Simulation summary

Task: estimate the r2SCAN+U result for lanthanum chromium oxide (Imma).
Answer: net spin moment 0.00 μ_B/atom